GaIn2Sb2As [P3m1]
functional: DFT (PBE)
cell volume V: 195.4 Å³
number of atoms in the cell: 6

IrPd3Zn4 [P4/mmm, no. 123]
functional: DFT (PBEsol)
cell volume V: 108.7 Å³
number of formula units Z: 1

FeNi5 [Cmmm, no. 65]
functional: MEAM (force field)
volume of the conventional unit cell (12 atoms): 133.6 Å³

Th6Mn23-type Hf6Co23
functional: r2SCAN meta-GGA
unit-cell volume (116 atoms): 1487 Å³

SrGaGeH [P3m1, no. 156]
functional: DFT (PBE)
cell volume V (Z = 1): 79.28 Å³
volume per atom: 19.82 Å³

Sc3Co4As4 [Immm, no. 71]
functional: r2SCAN meta-GGA
unit cell volume (Z = 2): 321.9 Å³
volume per atom: 14.63 Å³

zirconium titanate [I-4m2, no. 119]
functional: MS-PBEl
unit cell volume: 157.4 Å³
number of atoms in the cell: 12
volume per atom: 13.12 Å³

seligmannite PbCuAsS3
functional: r2SCAN+rVV10
unit-cell volume (Z = 4): 537.1 Å³

delta′-niobium nitride [P63/mmc, no. 194]
functional: r2SCAN meta-GGA
unit cell volume: 42.63 Å³
number of atoms in the cell: 4

thallium monosulfide [P63/mmc, no. 194]
functional: r2SCAN+rVV10
unit cell volume: 221.6 Å³
number of atoms in the cell: 8

rutile ruthenium dioxide
functional: GFN1-xTB (tight binding)
unit cell volume (Z = 2): 63.37 Å³

AuBiPI [R3m]
functional: DFT (PBEsol)
unit cell volume (hexagonal axes, Z = 3): 333.1 Å³

ZrWC2 [P-6m2, no. 187]
functional: DFT (PBEsol)
unit cell volume: 46.12 Å³
number of atoms in the cell: 4

Y6C2TeSe3 [C2/m, no. 12]
functional: r2SCAN meta-GGA
cell volume V: 540.2 Å³
number of atoms in the cell: 24

RbMgSiTe3 [C2/m]
functional: r2SCAN+rVV10
conventional cell volume: 821.5 Å³
number of formula units Z: 4

Zr3Ir2CuAl3 [P-62m, no. 189]
functional: DFT (PBEsol)
conventional cell volume: 150.8 Å³
number of formula units Z: 1
volume per atom: 16.76 Å³